r2SCAN+rVV10 gives BaAu2GeSe2S2 (C2, No. 5) a single-crystal elastic constant C46 of -5.7 GPa. DFT (r2SCAN) predicts that Ti3Rh4Ga (Pmma, No. 51) has a number of electrons in occupied 3d states per Ti atom of 2.7, an occupied Ti 3d band center relative to the Fermi level of -2.85 eV, a number of electrons in occupied 4d states per Rh atom of 8.3, an occupied Rh 4d band center relative to the Fermi level of -3.43 eV, a number of electrons in occupied 4s states per Ga atom of 1.2 and an occupied Ga 4s band center relative to the Fermi level of -7.69 eV. DFT (r2SCAN) gives ZrCuGeAs (P4/nmm) (remark: without LO-TO splitting) a top zone-centre optical mode of 234 1/cm. r2SCAN+rVV10 gives TaNbS4 (Pm, No. 6) an E_above_hull of 0.0 meV atom⁻¹, a density of 5.65 g cm⁻³, a formation energy with SOC of -1.220 eV per atom and a cohesive energy including spin-orbit coupling of 5.69 eV per atom. r2SCAN+rVV10 shifted to the HSE06 gap predicts that TlSrSeI (R3m) has an absorption threshold for vertical transitions at α = 1 μm⁻¹ of 3.36 eV, a calculated onset energy in excess of the band gap E_g of 0.24 eV, an absorption threshold for vertical transitions at α = 10 μm⁻¹ of 3.77 eV, a direct absorption coefficient at 589 nm of 0.00 per μm and an ideal solar cell efficiency for a 0.5 μm thick absorber with direct absorption only of 2.1 %. DFT (r2SCAN) predicts that a randomly mixed alloy of Sc0.75V0.25N (Fm-3m, No. 225) has an enthalpy of formation of -1.9 eV per atom. DFT (r2SCAN) gives RhSi4P4 (P1) a calculated energy band gap of 0.0 eV. DFT (r2SCAN) gives La3CoZn2 (Pnma, No. 62) an enthalpy of formation of -0.2 eV per atom. DFT (PBEsol) predicts that Na substituting for Si in CsCl-type RuSi (Pm-3m) (1 in 16) (remark: doubtful) has an average DOS within approximately ±0.4 eV of the Fermi level of 0.244 states/eV per atom. r2SCAN+rVV10 predicts that K5Ti2S6 (C2/c, No. 15) has a saturation magnetisation μ_0M_s of 0.030 T. r2SCAN+U gives NiPdO3 (Imm2, No. 44) an average volume of nickel atoms by Bader partitioning of 8.6 Å3, an average volume of palladium atoms by Bader partitioning of 11.2 Å3 and an average volume of oxygen atoms by Bader partitioning of 11.7 Å3. DFT (r2SCAN) predicts that TaCO4 (P42/mnm, No. 136) has a density of 5.29 g cm⁻³, an energy relative to competing phases of 64 meV atom⁻¹ and a crystal binding energy relative to isolated atoms of 6.74 eV per atom. HSE06+D3(BJ) predicts that skippenite (Bi2Se2Te) (R-3m) (+1.2% shear strain between [1-100] and [11-20]) has a softest optical mode frequency at q = 0 (negative if unstable) of 45.81 1/cm. DFT (r2SCAN) gives Pb6Zn4Se4TeS5 (Pm) a density of 6.634 g cm⁻³, a mean nearest-neighbour distance of 2.641 Å, a lattice parameter a of 7.124 Å, a b of 4.117 Å, a c-axis lattice parameter of 17.99 Å and a conventional-cell β of 90.04 deg. DFT (r2SCAN) predicts that U2O2Se (P-3m1, No. 164) has a U–O nearest-neighbor distance of 2.33 Å and a U–Se nearest-neighbor distance of 3.04 Å. r2SCAN shifted to the HSE06 gap+SOC gives Pb3O2I2 (Pnma) a long-wavelength limit of the optical refractive index n_∞ of 2.49, an ion-clamped dielectric constant of 6.19, an optical constant n at 589 nm of 2.72, a long-wavelength birefringence of 0.038, a refractive-index anisotropy at 589 nm of 0.059 and an absorption threshold for vertical transitions at α = 1 μm⁻¹ of 2.75 eV. DFT (r2SCAN) predicts that KGdO2 (R-3m, No. 166) has an avg. Bader charge (K) of 0.81 e, an avg. Bader charge (Gd) of 2.07 e and an avg. Bader charge (O) of -1.44 e. DFT (r2SCAN) predicts that HfTiRu2H6 (Amm2, No. 38) has an enthalpy of formation of -0.4 eV per atom. r2SCAN+rVV10 gives CsAgCu2Br4 (I222, No. 23) a cell volume per atom of 31 Å3/atom. r2SCAN+rVV10 gives non-crystalline Ge21Te50Se29 (remark: a learned potential made the glass) a density of 4.99 g cm⁻³. HSE06+SOC gives n-type conduction in Cd4OF6 (P42/nmc, No. 137) a 900 K Seebeck coefficient when doped to 1e+18 carriers per cubic centimeter of -514 μV/K, a 900 K Seebeck coefficient when doped to 1e+19 carriers per cubic centimeter of -318 μV/K and a 900 K Seebeck coefficient when doped to 1e+20 carriers per cubic centimeter of -140 μV/K. DFT (LDA) predicts that RbCa2Cl5 (Immm, No. 71) (+2.4% shear strain between [010] and [100]) has a calculated energy band gap of 4.5 eV. r2SCAN+rVV10 predicts that HgNp2I6 (P-31m, No. 162) has a m_h* (ab plane) of 0.89 m_e and a hole mass parallel to the c-axis of 0.82 m_e. HSEsol predicts that Ta3RuSe8 (Cm, No. 8) has an average DOS within approximately ±0.4 eV of the Fermi level of 0.345 states/eV per atom. r2SCAN+rVV10 predicts that CoGa3 (100) (P42/mnm) covered by Mo (100) (Im-3m) has a work of separation of 4.39 J m⁻² and a shortest interfacial contact distance of 2.42 Å. hybrid DFT (HSE06) gives LiZnCrF6 (P-31c, No. 163) a calculated energy band gap of 5.7 eV. DFT (r2SCAN) gives Sr2(CN2)F2 (P-3m1, No. 164) (at 300 K) an upper cut-off frequency enclosing 50% of the integrated spectral thermal conductivity κ(ω) for 100 nm grains of 83 1/cm and an upper cut-off frequency enclosing 90% of the integrated spectral thermal conductivity κ(ω) for 100 nm grains of 171 1/cm. hybrid DFT (HSE06) gives Cd4ZnSe5 (I-4m2, No. 119) (remark: without LO-TO splitting) a top zone-centre optical mode of 212 1/cm. DFT (r2SCAN) predicts that Rb3PdH5 (P4/mbm, No. 127) has a calculated energy band gap of 3.1 eV. DFT (r2SCAN) predicts that La10Sn3Te3 (P-62m, No. 189) has a total DOS at the Fermi energy calculated with SOC of 0.69 per eV per atom. DFT (r2SCAN) gives CaY2O4 (Cmcm, No. 63) (at 300 K) a cubic-to-harmonic force ratio in percent at classical thermal displacements of 15, a 4ph percentage of the scattering rate of heat-carrying modes of 15 and a coherences' conductivity κ_C as a percentage of total lattice thermal conductivity of 10. DFT (r2SCAN) gives AgTaTeO6 (P-31c, No. 163) a number of electrons in occupied 5p states per Te atom of 1.2, an occupied Te 5p band centre relative to the VBM of -6.83 eV, a number of electrons in occupied 2p states per O atom of 4.9 and an occupied O 2p band centre relative to the VBM of -3.89 eV.